Calculated properties

trigonal In$_{2}$B$_{4}$As$_{3}$N$_{3}$ (P3m1) by LDA → density of states N(E) averaged over approximately E$_{F}$ ± 0.4 eV 0.136 states/eV per atom
cubic VHf$_{3}$N$_{4}$ (Pm-3m) by r²SCAN (remark: not the ground state) → density of states N(E) averaged over approximately E$_{F}$ ± 0.4 eV 0.236 states/eV per atom, spin polarization P close to the Fermi level 10.28 %, maximum local spin moment 1.930 Bohr magnetons
Rh6IrPt (P4/nmm), 2 + 2 superlattice by r²SCAN → density of states N(E) averaged over approximately E$_{F}$ ± 0.4 eV 1.358 states/eV per atom
TaSe5 (Cmcm), -1% biaxial strain in the (100) plane by HSE06+D3(BJ) → density of states N(E) averaged over approximately E$_{F}$ ± 0.4 eV 0.261 states/eV per atom, strain energy 1.229 meV/atom, mean biaxial stress (tension positive) -0.869 GPa
tetragonal MnGe$_{2}$ (P4/mmm), without spin polarization by LDA → density of states N(E) averaged over approximately E$_{F}$ ± 0.4 eV 0.786 states/eV per atom, total energy relative to the ferromagnetically initialized calculation 3.57 meV per Mn atom
tetragonal InAu$_{6}$Cr (P4/mmm) by OFR2 (remark: not the ground state) → density of states N(E) averaged over approximately E$_{F}$ ± 0.4 eV 0.408 states/eV per atom, spin polarization P close to the Fermi level 6.90 %, maximum local spin moment 3.818 Bohr magnetons
tetragonal ZrHfGe$_{2}$As$_{2}$ (P4mm), Si atom occupying an As lattice site (Si$_{As}$) (5-fold site), sublattice concentration 1/8 by r²SCAN → density of states N(E) averaged over approximately E$_{F}$ ± 0.4 eV 0.322 states/eV per atom
Hf3STe5 (P3m1), Sb substituting for Te (site 5 of 5), 1 in 20 by optB88-vdW → density of states N(E) averaged over approximately E$_{F}$ ± 0.4 eV 0.232 states/eV per atom
CrPt2Cd (P4/mmm), +2.4% uniaxial strain along [110] by PBEsol → density of states N(E) averaged over approximately E$_{F}$ ± 0.4 eV 0.721 states/eV per atom, maximum local spin moment 2.146 Bohr magnetons, strain energy 4.895 meV/atom, axial stress under uniaxial loading (tensile positive) 4.312 GPa
Pd5AuGe3 (P63/mcm), at 2.5 GPa by r2SCAN+SOC → density of states N(E) averaged over approximately E$_{F}$ ± 0.4 eV 0.414 states/eV per atom
monoclinic Sn$_{5}$Ge$_{4}$Si (C2), Al atom occupying a Sn lattice site (Al$_{Sn}$) (site 4 of 5), sublattice concentration 1/15 by r²SCAN → density of states N(E) averaged over approximately E$_{F}$ ± 0.4 eV 0.141 states/eV per atom
triclinic Sn$_{2}$Hf$_{3}$Se$_{5}$Te$_{5}$ (P1), neutral Se self-interstitial (Se$_{i}$), 30-atom supercell by HSEsol → density of states N(E) averaged over approximately E$_{F}$ ± 0.4 eV 0.202 states/eV per atom
orthorhombic W$_{3}$TaTi$_{2}$N$_{6}$ (Pmm2) by PBEsol → density of states N(E) averaged over approximately E$_{F}$ ± 0.4 eV 0.214 states/eV per atom
trigonal In$_{3}$Rh$_{2}$La$_{3}$ (P31m) by r2SCAN+D3(BJ) → density of states N(E) averaged over approximately E$_{F}$ ± 0.4 eV 0.701 states/eV per atom
TiMoGe4 (C2/m), Zr substituting for Ti, 1 in 6 by optB86b-vdW → density of states N(E) averaged over approximately E$_{F}$ ± 0.4 eV 0.394 states/eV per atom
tetragonal Ir$_{2}$MnTa (P4/mmm), Au atom occupying an Ir lattice site (Au$_{Ir}$), sublattice concentration 1/16 by PBEsol → density of states N(E) averaged over approximately E$_{F}$ ± 0.4 eV 0.715 states/eV per atom, spin polarization P close to the Fermi level -25.11 %, M$_{tot}$ per cell 13.85 Bohr magnetons, maximum local spin moment 2.263 Bohr magnetons
cubic Bi$_{3}$Mg$_{4}$ (I-43d) by PBEsol → density of states N(E) averaged over approximately E$_{F}$ ± 0.4 eV 0.493 states/eV per atom
monoclinic Pt$_{7}$Mn$_{3}$ (C2/m), magnetic ordering: ferromagnetic by PBEsol → density of states N(E) averaged over approximately E$_{F}$ ± 0.4 eV 0.868 states/eV per atom, spin polarization P close to the Fermi level 37.53 %, maximum local spin moment 3.703 Bohr magnetons